Q: What does DFT (r2SCAN) give for the NdNi₂Bi₂(201) surface (space group P4/nmm, no. 129) (no spin)?
A: The E_surf is 0.67 J/m2.

Q: What does HSE12s+SOC give for the (10-10) surface of Rb2LiRhBr6 (space group P-3m1) (18.9 Å film) (remark: doubtful: it includes the strain energy of another functional's geometry)?
A: The E_surf is 0.09 J/m2.

Q: What does r2SCAN+rVV10 give for the AgSbTe(201̄) surface (space group C2/m, no. 12) (remark: perhaps lowered by a distortion)?
A: The E_surf is 0.32 J/m2.

Task: estimate the DFT (r2SCAN) result for the (10-10) surface of Cr3Tc2C4 (space group P63/mmc) (no spin).
Answer: E_surf 3.32 J/m2

Task: estimate the DFT (LDA) result for the ZrTi₂(303̄1) surface (space group P6/mmm, no. 191).
Answer: E_surf 2.19 J/m2

Task: estimate the DFT (r2SCAN) result for the (10-14) surface of Mg2Au3Ga (space group P-3m1).
Answer: E_surf 0.77 J/m2

Q: What does DFT (r2SCAN) give for the wurtzite LiBr(202̄1) surface (space group P6₃mc, no. 186)?
A: The E_surf is 0.28 J/m2.

Task: estimate the DFT (r2SCAN) result for the ScNbNi₂Sn₂(102) surface (space group I4̄2d, no. 122) (no spin).
Answer: E_surf 1.98 J/m2

Q: What does DFT-PBEsol give for the CaIr₂RhAl₄(101̄0) surface (space group R3̄m, no. 166) (4.9 Å film)?
A: The E_surf is 1.75 J/m2.

Task: estimate the r2SCAN+rVV10 result for the HfNCl(0001) surface (space group R3̄m, no. 166) (terminated by Cl over Hf).
Answer: E_surf 0.13 J/m2

Q: What does r2SCAN+rVV10 give for the antiferrodistortive SrTiO₃(310) surface?
A: The E_surf is 1.48 J/m2.

Q: What does DFT (r2SCAN) give for the (101) surface of SrRuO4 (space group I41/a) (ending in Sr over O)?
A: The E_surf is 0.63 J/m2.